Calculated properties

According to r2SCAN, hexagonal SrPt2Zn3 (P6/mmm) has an energy above the ground-state hull of 24 meV/atom, a cohesive energy E_c of 3.59 eV atom⁻¹, a density of states at the Fermi level of 0.38 per eV per atom, a bare electronic specific heat coefficient γ of 5.40 mJ/(mol K²), a density of 10.17 g/cc and a ΔH_f (incl. SOC) of -0.640 eV atom⁻¹.